DFT results

TiTaNb₆ [#38] by r2SCAN meta-GGA => spin polarisation P(EF) 7 %